Computed values

boron subphosphide (B6P) (space group R-3m) by DFT-PBE -> unit-cell volume (hexagonal axes) 369.0 Å³, number of formula units Z 6
Na3RuO4 (space group C2/m) by DFT-r2SCAN -> volume of the unit cell (Z = 8) 746.2 Å³
TiAu4Al (space group Cmmm) by DFT-r2SCAN -> unit-cell volume 198.6 Å³, number of atoms in the cell 12, volume per atom 16.55 Å³
Zn6GaAlSb4Te5 (space group P21) by r2SCAN+rVV10 -> cell volume 990.4 Å³, number of atoms in the cell 34
marcasite iron ditelluride by r2SCAN+SOC -> cell volume 127.3 Å³, number of formula units Z 2
zinc fluorozirconate (ZnZrF6) (space group Fm-3m) by PW91 -> cell volume V (32 atoms) 534.1 Å³
Y3NbCo8 (space group R3m) by DFT-r2SCAN -> unit cell volume (hexagonal axes, 36 atoms) 528.8 Å³
Na4EuTe3 (space group I4/mcm) by DFT-PBE -> conventional cell volume (32 atoms) 1020 Å³
Pd4B3 (space group C2/c) by DFT-PBEsol -> volume of the conventional unit cell (28 atoms) 307.9 Å³
Hf2CS MAX phase (space group P63/mmc) by DFT-PBEsol -> unit cell volume (8 atoms) 115.8 Å³
La2OsRhSi4 (space group Pm) by MACE-MPA-0 (machine-learned potential) -> unit cell volume (Z = 1) 152.5 Å³, volume per atom 19.06 Å³
Ni3Be2Si4 (space group Pnnm) by DFT-r2SCAN -> unit cell volume 218.9 Å³, number of formula units Z 2, volume per atom 12.16 Å³